Simulation summary

compound  space group  system  lab value  method  remark  result
yttrium monochloride (YCl)  -  2D slab  -  PBE+D3(BJ)  -  density of states within about 0.2 eV of the Fermi energy 1.588 states/eV per atom
tetragonal LuMgPd2  P4/mmm  -  -  r²SCAN, from the optical spectrum  -  Drude plasma frequency 6.37 eV
hexagonal LaPdSb  P63/mmc  -  -  r²SCAN+rVV10  -  net magnetic moment μ 0.0 μ_B/atom
YMn4Th3N8  P4/mmm  -  -  r²SCAN  -  maximum magnetic moment on an individual atom 2.60 μ_B; saturation magnetisation μ_0M_s 0.00 T; absolute value of the spin polarization at EF 0.0 %; energy gain of the FM state over the most stable alternative spin configuration -214 meV per magnetic atom
infinite-layer CaCoO2  P4/mmm  -  -  BLYP  -  E_form -2.1 eV per atom
Na3As-type lithium phosphide  -  biaxial ε∥ = +1%, (11-20) plane  -  r²SCAN  -  hole effective mass mh* harmonically averaged over directions 0.655 m₀; ΔE vs. the undeformed cell 0.886 meV atom⁻¹; average in-plane stress (σxx + σyy)/2 (tensile > 0) 0.987 GPa
indium(III) antimonide (InSb)  -  thin film exposing the (110) face, roughly 9 angstroms thick  -  PBE0@PBE  -  theoretical band gap 1.9 eV
R-Nb2O5  C2/m  -  Nb2O5 (phase not stated): band gap = 3.41 eV  HSE06@PBE  -  theoretical largest energy gap near the Fermi level 4.057 eV; theoretical energy gap between occupied and unoccupied states 4.057 eV
rhombohedral ordered Ga0.25Sc0.25Al0.5N  R-3m  -  -  PET-OMAD-S (machine-learned potential)  -  arithmetic mean of the Voigt and Reuss shear moduli 161.8 GPa; Young's modulus (Voigt–Reuss–Hill average) 393.9 GPa; second-order elastic constant C11 485.6 GPa; second-order elastic constant C12 126.7 GPa; second-order elastic constant C13 84.01 GPa; second-order elastic constant C33 531.2 GPa
orthorhombic ordered In0.2Ga0.4Al0.4As  Imm2  -  -  TPSS  doubtful: it includes the strain energy of another functional's geometry  E_form -0.4 eV per atom
rhombohedral Ca2PI  R-3m  -  -  PBEsol  -  lowest zone-centre optic mode frequency (negative when imaginary) 70.61 cm^-1; average lattice thermal conductivity at 300 K 2.488 W m-1 K-1; basal-plane (⊥ c) lattice thermal conductivity at T = 300 K 2.886 W m-1 K-1; κL along the c axis at 300 K 1.691 W m-1 K-1; lattice thermal conductivity (κxx + κyy + κzz)/3 at 300 K with one isotope per element 2.498 W m-1 K-1
rhombohedral yttrium sesquitelluride (Y2Te3)  R-3m  non-spin-polarized  -  r²SCAN+rVV10  -  crystallographic density Dx 5.39 g/cm^3; cohesive energy 4.85 eV per atom
trigonal ZnGeTe2  P3m1  -  -  r²SCAN+rVV10  -  min ω_opt(Γ) 46 cm^-1; highest zone-centre phonon wavenumber with the longitudinal-optical (LO) correction 199 cm^-1; mean polar phonon frequency 68 cm^-1
rock-salt yttrium monosulfide  Fm-3m  uniaxially strained by +2% along [110], zero transverse strain  -  PBEsol  -  lowest zone-centre optic mode frequency (negative when imaginary) 281.2 cm^-1; electron-phonon coupling constant λ 0.657; electronic MFP λe (T = 300 K) 4.599 nm
gallium-doped germanium grown at 425 °C with a dopant concentration of 10^19.45 cm⁻³  -  -  -  Ours   (r²SCAN)  an upper limit  log10(compensating charge concentration [cm^-3]) 12
tetragonal BaPt2Zn2  I4/mmm  -  -  PBEsol  -  theoretical band gap 0.0 eV